r2SCAN gives tetragonal LaIrCuGa$_2$ (P4/nmm) a states at the Fermi level of 0.49 per eV per atom. r2SCAN+rVV10 gives monoclinic Hf$_2$TaSe$_6$ (C2/m) a states at the Fermi level of 0.29 per eV per atom. r2SCAN predicts that triclinic MgPd$_8$Te$_2$ (P-1) has a states at the Fermi level of 0.39 per eV per atom. r2SCAN gives Ta4Nb5Ru (P4/mmm) a states at the Fermi level of 1.02 per eV per atom. r2SCAN gives Ca2Mg2Zn (Cmc21) a states at the Fermi level of 0.58 per eV per atom. r2SCAN predicts that tetragonal La$_2$Pd$_4$Pt$_2$Si (I4/mmm) has a states at the Fermi level of 0.37 per eV per atom. r2SCAN gives monoclinic SrMg$_3$Ag$_9$ (C2/m) a states at the Fermi level of 0.32 per eV per atom. r2SCAN predicts that orthorhombic MnCoAs$_2$ (Pmc2$_1$) has a states at the Fermi level of 0.52 per eV per atom. r2SCAN gives La2Rh3PtIn2 (P3m1) a states at the Fermi level of 0.53 per eV per atom. r2SCAN gives monoclinic Pt$_2$InSi$_2$ (C2/m) a states at the Fermi level of 0.23 per eV per atom. r2SCAN predicts that tetragonal Sr$_2$Pt$_4$SnSb$_3$ (P-4m2) has a states at the Fermi level of 0.46 per eV per atom. r2SCAN predicts that monoclinic Sr$_3$PdIn$_3$ (C2/m) has a states at the Fermi level of 0.55 per eV per atom. r2SCAN+rVV10 predicts that La2Tc2Cl (P63/mmc) has a states at the Fermi level of 0.43 per eV per atom. r2SCAN gives tetragonal La$_{12}$Fe$_2$In$_3$ (I4/mmm) a states at the Fermi level of 0.90 per eV per atom. r2SCAN gives cubic Y$_2$Pd$_6$Si (Fm-3m) a states at the Fermi level of 0.37 per eV per atom. r2SCAN gives cubic Ti$_2$NbV (F-43m) a states at the Fermi level of 0.82 per eV per atom. r2SCAN gives tetragonal MgHfIr$_4$Zn$_2$ (P4/mmm) a states at the Fermi level of 0.31 per eV per atom. r2SCAN gives tetragonal Ni$_8$P (I4/mmm) a states at the Fermi level of 0.82 per eV per atom. r2SCAN+rVV10 predicts that orthorhombic NiIr$_2$Se$_5$ (Cmcm) has a states at the Fermi level of 0.48 per eV per atom. r2SCAN gives La4PdN (C2/c) a states at the Fermi level of 1.01 per eV per atom. r2SCAN gives tetragonal Nb$_2$VSb (P4$_2$/mmc) a states at the Fermi level of 0.45 per eV per atom. r2SCAN gives tetragonal AgAu$_5$Si (P4/mmm) a states at the Fermi level of 0.31 per eV per atom. r2SCAN predicts that orthorhombic Ca$_3$Au$_5$Zn$_6$ (Pmmn) has a states at the Fermi level of 0.37 per eV per atom. r2SCAN predicts that tetragonal YZr$_2$Ir$_3$ (P4/mmm) has a states at the Fermi level of 0.75 per eV per atom. r2SCAN predicts that tetragonal NbMnNi$_6$ (P4/mmm) has a states at the Fermi level of 0.53 per eV per atom. r2SCAN gives orthorhombic HfTa$_2$Ru$_3$ (Cmmm) a states at the Fermi level of 0.80 per eV per atom. r2SCAN gives tetragonal La$_6$PdAg (I4/mmm) a states at the Fermi level of 1.24 per eV per atom. r2SCAN gives monoclinic Sc$_2$Nb (C2/m) a states at the Fermi level of 0.85 per eV per atom. r2SCAN gives rhombohedral Y$_3$MnNi$_8$ (R3m) a states at the Fermi level of 0.57 per eV per atom. r2SCAN predicts that tetragonal Y$_2$Pt$_3$Al$_4$Si (P-4m2) has a states at the Fermi level of 0.55 per eV per atom. r2SCAN+U predicts that tetragonal BiFe$_2$PaO$_8$ (I-4m2) has a states at the Fermi level of 0.066 per eV per atom. r2SCAN gives rhombohedral Ni$_3$Pt$_4$ (R3) a states at the Fermi level of 0.97 per eV per atom.